DFT results

Compound	Space group	System	Method	Remark	Average lattice thermal conductivity at room temperature from the Boltzmann transport equation (PBEsol) [W/mK]	Lowest directional κ_L at room temperature from the PBEsol phonon Boltzmann transport equation [W/mK]	Lattice thermal conductivity anisotropy κ_max/κ_min at room temperature (PBEsol, BTE)	PBEsol mean LTC in 50 nm grains at room temperature from Boltzmann transport theory [W/mK]
BaV3O8	P21/m	temperature: 300, grain: 50	Boltzmann equation in PBEsol	without scattering by spins	1.29	0.84	2.30	1.24